{"compound": "Au1 Ca1 Zn1", "space_group": "#62", "method": "DFT (r2SCAN)", "elastic constant (C11) [GPa]": 82.0, "elastic constant (C12) [GPa]": 49.9, "elastic constant (C13) [GPa]": 48.7, "elastic constant (C22) [GPa]": 95.4, "elastic constant (C23) [GPa]": 76.2, "elastic constant (C33) [GPa]": 89.6}
{"compound": "Al1 Ru3 Ti2", "space_group": "#123", "method": "DFT (r2SCAN)", "elastic constant (C11) [GPa]": 428, "elastic constant (C12) [GPa]": 124, "elastic constant (C13) [GPa]": 130, "elastic constant (C33) [GPa]": 424, "elastic constant (C44) [GPa]": 86.0, "elastic constant (C66) [GPa]": 107}